First-principles data

Calculations on Na3SeF in Pm-3m with r2SCAN yield a volume of the conventional unit cell of 89.80 Å³, a number of atoms in the cell of 5 and a volume per atom of 17.96 Å³.
Calculations on MgNbAl4 in F-43m with MACE-MPA-0 (machine-learned potential) yield a unit-cell volume (Z = 4) of 391.1 Å³ and a volume per atom of 16.30 Å³.
With r2SCAN, we obtain for Ti3O2F5 in Immm a unit cell volume (20 atoms) of 229.6 Å³.
Calculations on Bi3Te2Se2 in C2/m with r2SCAN+rVV10 yield a unit cell volume (Z = 2) of 459.6 Å³.
Calculations on nepheline (KNa3Al4Si4O16) with r2SCAN+rVV10 yield a unit cell volume of 706.7 Å³ and a number of formula units Z of 2.
With PET-OMat-S+D3(BJ) (machine-learned potential), we obtain for SnS2 in P-6m2 a unit-cell volume of 75.23 Å³ and a number of atoms in the cell of 3.
Calculations on YSc2GaO in Cmcm with r2SCAN+rVV10 yield a unit cell volume of 358.6 Å³ and a number of atoms in the cell of 20.
Calculations on Pd3Bi2S2 in C2/m with r2SCAN yield a cell volume (28 atoms) of 597.2 Å³.